DFT results

TiTa2Te4Se2 (P3m1); r²SCAN+rVV10; EFG V_zz (Ti) -4.84 ×10²¹ V/m²; asymmetry parameter of the electric field gradient at Ti 0.00; absolute value of the nuclear quadrupole coupling constant of titanium 28.9 MHz; highest zero-field quadrupole resonance frequency of the Ti nuclei 6.19 MHz
DyPtSb (F-43m); r2SCAN; frequency of the strongest IR mode 126 cm-1; highest infrared intensity among the vibrational modes 66.8 km/mol; total intensity of the IR-active modes 109 km/mol; highest longitudinal-optic (LO) polar mode frequency 154 cm-1
non-crystalline HfNbOx (Hf:Nb = 55:45); r²SCAN+rVV10 (remark: a learned potential made the glass); specific heat capacity in the harmonic approximation at 100 K 0.142 J g⁻¹ K⁻¹; specific heat capacity in the harmonic approximation at 150 K 0.214 J g⁻¹ K⁻¹; specific heat capacity in the harmonic approximation at 200 K 0.270 J g⁻¹ K⁻¹; specific heat capacity in the harmonic approximation at 250 K 0.311 J g⁻¹ K⁻¹; specific heat capacity in the harmonic approximation at room temperature 0.343 J g⁻¹ K⁻¹; specific heat capacity in the harmonic approximation at 400 K 0.383 J g⁻¹ K⁻¹
Y4CON2 (I4/mmm); r2SCAN; interband contribution to ε_2 at 0.5 eV 12; interband contribution to ε_2 at 0.75 eV 7.9; interband contribution to ε_2 at 1 eV 6.9; interband contribution to ε_2 at 1.25 eV 6.5; interband contribution to ε_2 at 1.5 eV 5.9; interband contribution to ε_2 at 2 eV 5.3
rhombohedral NiPt2Si4 (10-11) (R-3m), 9.7 Å film; HSE06; theoretical energy band gap 0.00 eV
Mg2Sn9O13 (C2/m); HSE06; theoretical energy band gap 0.00 eV
tetragonal MgAg2SiSe4 (I-42m); r2SCAN; max. principal κ_L (300 K, BTE, r2SCAN) 0.92 W/(m·K); mean κ_lat at room temperature with no phonon–isotope scattering (r2SCAN phonon BTE) 0.84 W/(m·K); 4-phonon to total scattering rate ratio for heat-carrying modes (phonon BTE, r2SCAN, 300 K) 29.2 %; cutoff MFP giving half of the total lattice thermal conductivity at room temperature by the BTE with the r2SCAN meta-GGA 4.8 nm; κ_L along a at room temperature (BTE, r2SCAN) 0.92 W/(m·K); b-axis lattice thermal conductivity at room temperature from the Boltzmann transport equation with r2SCAN 0.92 W/(m·K)
orthorhombic Ir3VMg2 (Cmmm); r2SCAN; reflectivity (450 nm) 61 %; reflectivity (550 nm) 58 %; reflectivity (633 nm) 57 %; reflectivity (650 nm) 57 %
non-crystalline HfSiO (atomic ratio Hf:Si:O = 16.7:16.7:66.7), Sb-for-Si substitution, mean over sites; HSE06 (remark: this method failed its lab check; a learned potential made the glass); Hubbard correlation energy U_eff of the center with charge 0 -0.73 eV
tetragonal PrSF (P4/nmm), hole-type charge carriers; HSE06; absolute Seebeck coefficient S(T = 300 K) at doping level N = 1e+18 cm⁻³ 578 μV/K; absolute Seebeck coefficient S(T = 300 K) at doping level N = 1e+19 cm⁻³ 380 μV/K; absolute Seebeck coefficient S(T = 300 K) at doping level N = 1e+20 cm⁻³ 186 μV/K; absolute Seebeck coefficient S(T = 300 K) at doping level N = 1e+21 cm⁻³ 49 μV/K
orthorhombic PtLaSiGe (Amm2); BLYP (remark: doubtful: it includes the strain energy of another functional's geometry); mixing energy relative to LaPtSi2 and LaPtGe2 in the Cmcm structure 14.08 meV/atom
monoclinic GaTi6C3 (P21/m); r2SCAN; density of states at the Fermi level 0.49 per eV per atom
tetragonal Ir2KAs2 (I4/mmm); phonons alone in r²SCAN, at 300 K; electronic mean free path ℓ at room temperature calculated with r²SCAN 9.2 nm
tetragonal NiCo2MgC (P4/mmm); r2SCAN; largest local spin moment inside an integration sphere 1.35 μ_B; average spin splitting within 1 eV below the valence band maximum 0.175 eV; average spin splitting in the lowest 1 eV of unoccupied states 0.32 eV; maximum current spin polarization 44 %; energy of the lowest competing magnetic order relative to the lowest altermagnetic order 27 meV per magnetic atom
monoclinic UCeNa2Te4 (P2/m); r²SCAN+rVV10; electron DOS effective mass 3.1 m_e; conduction band effective density of states N_c at room temperature 1.4e+20 per cm³; gap to the next-higher conduction band in the same spin channel 0.00 eV; effective mass of holes 5.5 m_e; valence band DOS mass 7.9 m_e; effective valence band density of states (300 K) 5.6e+20 per cm³
wolframite-type ScNbO4 (P2/c), (010) surface, 5.7 Å film; mBEEF (remark: doubtful: it includes the strain energy of another functional's geometry); surface energy 0.73 J m⁻²
hexagonal Zn3PtPd2Zr3 (P-62m); r2SCAN; small-sphere absorption in water over the 400–700 nm range 15 μm²/μm³; small-sphere absorption in water over the 700–1350 nm range 5.9 μm²/μm³
VCr4Al (F-43m); r2SCAN; average volume per atom 12.4 Å3/atom
orthorhombic Ca2MnO4 (dicalcium manganate) (Pbam); r²SCAN+U; m_h* along b 1.6 m_e; hole effective mass along c 4.1 m_e; m_h* along a 5.1 m_e
orthorhombic SrBaP2O7 (Pnma); r2SCAN; energy spacing of the two uppermost valence bands 0.00 eV
orthorhombic Mg2BO3F (Pnma), F self-interstitial; HSE06 (remark: further charges may be stable); ε(+1/0) − E_v 0.15 eV; E_c − ε(+1/0) 6.39 eV; ε(0/−1) − E_v 1.46 eV; E_c − ε(0/−1) 5.08 eV
Sc2HfIr5B2 (P4/mbm); r2SCAN; n(Sc 3d) per atom summed over filled states 1.8; band center ε_3d − E_F of occupied Sc states -3.18 eV; n(Hf 5d) per atom summed over filled states 3.0; band center ε_5d − E_F of occupied Hf states -3.58 eV; n(Ir 5d) per atom summed over filled states 7.9; band center ε_5d − E_F of occupied Ir states -3.79 eV
YSc15Zr4 (P4/mmm); r2SCAN; avg. Bader vol. (Y) 25.4 Å³; avg. Bader vol. (Sc) 19.4 Å³; avg. Bader vol. (Zr) 45.7 Å³
monoclinic NaRbCN2 (P2/c); r2SCAN; EFG V_zz (Rb) -2.55 ×10²¹ V/m²; asymmetry parameter of the electric field gradient at Rb 0.05; absolute value of the nuclear quadrupole coupling constant of rubidium 8.24 MHz; highest zero-field quadrupole resonance frequency of the Rb nuclei 4.12 MHz; EFG V_zz (Na) 1.53 ×10²¹ V/m²; asymmetry parameter of the electric field gradient at Na 0.90
B1 uranium antimonide (110), 8.6 Å film; rMS-RPBEl; work function φ 3.65 eV
trigonal Ca2N (dicalcium nitride) (P-3m1); r²SCAN+rVV10; calcium 3d density of states at the Fermi energy per eV per calcium atom 0.17; nitrogen 2p density of states at the Fermi energy per eV per nitrogen atom 0.094
orthorhombic SnCaS3 (Pnma); r2SCAN; shear elastic modulus 27.5 GPa; elastic modulus 70.6 GPa; Poisson's ratio σ 0.29; ρ 3.90 g/cm^3; bulk modulus 52.6 GPa; Ranganathan–Ostoja-Starzewski anisotropy index 1.2
monoclinic V4MnCoO12 (C2); r²SCAN+U (remark: without LO-TO splitting); maximum zone-center phonon frequency (no LO-TO splitting) 957 cm-1
orthorhombic WSc3O7 (C2221); r²SCAN+U; electron effective mass along c 1.1 m_e; electron effective mass along the b axis 1.7 m_e; electron effective mass along a 2.1 m_e
orthorhombic CrBa2Se3 (Pnma); HSE06; theoretical energy band gap 0.83 eV
CuCrTeO6 (P42nm); r2SCAN; magnetization M 0.11 μ_B/atom
rhombohedral HfSc3K3S8 (R-3m); r2SCAN; energy above the hull (EAH) 1 meV/atom; cohesive energy E_c 4.99 eV/atom; ρ 3.14 g/cm^3; SOC-corrected formation energy -2.015 eV/atom